DFT results

| Formula | Symmetry | Method | Result |
|---|---|---|---|
| La2Pd3CuGe4 | P-4m2 | DFT-r2SCAN | elastic tensor component C11 179 GPa; elastic tensor component C12 61.2 GPa; elastic tensor component C13 96.2 GPa; elastic tensor component C33 157 GPa; elastic tensor component C44 51.0 GPa; elastic tensor component C66 30.4 GPa |
| LaAgOS (lanthanum silver oxysulfide) | P4/nmm | DFT-r2SCAN | elastic tensor component C11 158 GPa; elastic tensor component C12 54.8 GPa; elastic tensor component C13 53.7 GPa; elastic tensor component C33 96.2 GPa; elastic tensor component C44 31.9 GPa; elastic tensor component C66 49.2 GPa |
| MnTi(PO4)2 | R3 | r2SCAN+U | elastic tensor component C15 -1.3 GPa |
| GaS (gallium monosulfide) | C2/m | r2SCAN+rVV10 | elastic tensor component C11 39.3 GPa; elastic tensor component C12 22.7 GPa; elastic tensor component C13 18.9 GPa; elastic tensor component C22 119 GPa; elastic tensor component C23 15.1 GPa; elastic tensor component C33 87.2 GPa |
| Mn2(BO3)F | Pnma | r2SCAN+U | elastic tensor component C11 220 GPa; elastic tensor component C12 88.9 GPa; elastic tensor component C13 92.4 GPa; elastic tensor component C22 159 GPa; elastic tensor component C23 71.3 GPa; elastic tensor component C33 199 GPa |
| Sr3Pd2Cu2Ge4 | Immm | DFT-r2SCAN | elastic tensor component C11 124 GPa; elastic tensor component C12 36.2 GPa; elastic tensor component C13 58.3 GPa; elastic tensor component C22 99.8 GPa; elastic tensor component C23 50.4 GPa; elastic tensor component C33 130 GPa |
| La2Au4Ga3Ge | P-4m2 | DFT-r2SCAN | elastic tensor component C11 148 GPa; elastic tensor component C12 62.1 GPa; elastic tensor component C13 90.3 GPa; elastic tensor component C33 132 GPa; elastic tensor component C44 39.2 GPa; elastic tensor component C66 28.0 GPa |
| CaMoO3 | P-1 | r2SCAN+U | elastic tensor component C44 79.2 GPa; elastic tensor component C55 64.7 GPa; elastic tensor component C66 114 GPa; elastic tensor component C14 3.9 GPa; elastic tensor component C15 -3.9 GPa; elastic tensor component C16 -0.8 GPa |
| C8H10FN3O5 | P21 | r2SCAN+rVV10 | elastic tensor component C11 20.7 GPa; elastic tensor component C12 11.4 GPa; elastic tensor component C13 10.0 GPa; elastic tensor component C22 29.5 GPa; elastic tensor component C23 13.3 GPa; elastic tensor component C33 65.9 GPa |
| BaGeTeO6 | P312 | DFT-r2SCAN | elastic tensor component C11 233 GPa; elastic tensor component C12 99.7 GPa; elastic tensor component C13 53.9 GPa; elastic tensor component C33 133 GPa; elastic tensor component C44 38.4 GPa; elastic tensor component C15 -18.6 GPa |
| ErNiGe | Pnma | DFT-r2SCAN | elastic tensor component C11 190 GPa; elastic tensor component C12 57.6 GPa; elastic tensor component C13 73.1 GPa; elastic tensor component C22 227 GPa; elastic tensor component C23 105 GPa; elastic tensor component C33 195 GPa |
| IrSbP | P21/c | DFT-r2SCAN | elastic tensor component C46 -29.6 GPa |
| ZrTi5C6 | C2/m | DFT-r2SCAN | elastic tensor component C11 494 GPa; elastic tensor component C12 132 GPa; elastic tensor component C13 133 GPa; elastic tensor component C22 495 GPa; elastic tensor component C23 134 GPa; elastic tensor component C33 495 GPa |
| DyTl | Pm-3m | DFT-r2SCAN | elastic tensor component C11 72.4 GPa; elastic tensor component C12 56.6 GPa; elastic tensor component C44 35.4 GPa |
| Nb2W2Mo3 | C2/m | DFT-r2SCAN | elastic tensor component C11 429 GPa; elastic tensor component C12 159 GPa; elastic tensor component C13 175 GPa; elastic tensor component C22 453 GPa; elastic tensor component C23 159 GPa; elastic tensor component C33 436 GPa |
| Rb3AuSn4 | Pmmn | DFT-r2SCAN | elastic tensor component C11 23.3 GPa; elastic tensor component C12 9.3 GPa; elastic tensor component C13 7.8 GPa; elastic tensor component C22 20.4 GPa; elastic tensor component C23 7.9 GPa; elastic tensor component C33 62.7 GPa |
| Th2Al2C3 | Pnnm | DFT-r2SCAN | elastic tensor component C11 292 GPa; elastic tensor component C12 74.2 GPa; elastic tensor component C13 73.7 GPa; elastic tensor component C22 300 GPa; elastic tensor component C23 79.7 GPa; elastic tensor component C33 294 GPa |
| Cu2ZnGeTe2S2 | C2 | DFT-r2SCAN | elastic tensor component C44 40.7 GPa; elastic tensor component C55 28.3 GPa; elastic tensor component C66 44.3 GPa; elastic tensor component C15 -11.2 GPa; elastic tensor component C25 2.3 GPa; elastic tensor component C35 10.9 GPa |
| SrTaON2 | C2/m | DFT-r2SCAN | elastic tensor component C11 246 GPa; elastic tensor component C12 103 GPa; elastic tensor component C13 79.6 GPa; elastic tensor component C22 172 GPa; elastic tensor component C23 86.7 GPa; elastic tensor component C33 175 GPa |
| La6SnSb2Te3 | C2/m | r2SCAN+rVV10 | elastic tensor component C44 61.5 GPa; elastic tensor component C55 25.1 GPa; elastic tensor component C66 21.2 GPa; elastic tensor component C15 19.1 GPa; elastic tensor component C25 -9.6 GPa; elastic tensor component C35 -7.5 GPa |
| MgZr3Zn4 | I4/mmm | DFT-r2SCAN | elastic tensor component C11 179 GPa; elastic tensor component C12 35.8 GPa; elastic tensor component C13 87.9 GPa; elastic tensor component C33 126 GPa; elastic tensor component C44 78.1 GPa; elastic tensor component C66 29.8 GPa |
| SrCrAsO6 | P312 | r2SCAN+U | elastic tensor component C11 261 GPa; elastic tensor component C12 133 GPa; elastic tensor component C13 55.8 GPa; elastic tensor component C33 131 GPa; elastic tensor component C44 40.7 GPa; elastic tensor component C15 -24.6 GPa |
| MoAlGe | P3212 | DFT-r2SCAN | elastic tensor component C11 339 GPa; elastic tensor component C12 75.4 GPa; elastic tensor component C13 88.0 GPa; elastic tensor component C33 408 GPa; elastic tensor component C44 102 GPa; elastic tensor component C15 -2.3 GPa |
| Ba2VO4 | P21/c | r2SCAN+U | elastic tensor component C11 103 GPa; elastic tensor component C12 45.0 GPa; elastic tensor component C13 47.5 GPa; elastic tensor component C22 145 GPa; elastic tensor component C23 47.8 GPa; elastic tensor component C33 105 GPa |
| SeF | P1 | r2SCAN+rVV10 | elastic tensor component C45 -0.3 GPa; elastic tensor component C46 -3.6 GPa; elastic tensor component C56 0.4 GPa |
| Ag4InF7 | P-1 | DFT-r2SCAN | elastic tensor component C24 -3.3 GPa; elastic tensor component C25 9.2 GPa; elastic tensor component C26 -2.9 GPa; elastic tensor component C34 -5.0 GPa; elastic tensor component C35 15.1 GPa; elastic tensor component C36 0.0 GPa |
| LiAlSi2O6 | C2/c | DFT-r2SCAN | elastic tensor component C11 229 GPa; elastic tensor component C12 96.9 GPa; elastic tensor component C13 106 GPa; elastic tensor component C22 230 GPa; elastic tensor component C23 91.3 GPa; elastic tensor component C33 287 GPa |
| La2Mg4CoCu | Amm2 | DFT-r2SCAN | elastic tensor component C44 24.4 GPa; elastic tensor component C55 30.9 GPa; elastic tensor component C66 43.6 GPa |
| La5MnOs3O16 | P-1 | r2SCAN+U | elastic tensor component C45 2.8 GPa; elastic tensor component C46 0.3 GPa; elastic tensor component C56 3.7 GPa |
| Co4B3 | C2/c | DFT-r2SCAN | elastic tensor component C11 510 GPa; elastic tensor component C12 161 GPa; elastic tensor component C13 152 GPa; elastic tensor component C22 464 GPa; elastic tensor component C23 143 GPa; elastic tensor component C33 471 GPa |
| FeNiIr6 | P4/mmm | DFT-r2SCAN | elastic tensor component C11 467 GPa; elastic tensor component C12 231 GPa; elastic tensor component C13 232 GPa; elastic tensor component C33 464 GPa; elastic tensor component C44 201 GPa; elastic tensor component C66 203 GPa |
| GaSi3C3N | Pm | DFT-r2SCAN | elastic tensor component C44 180 GPa; elastic tensor component C55 146 GPa; elastic tensor component C66 146 GPa; elastic tensor component C15 2.1 GPa; elastic tensor component C25 -2.0 GPa; elastic tensor component C35 4.0 GPa |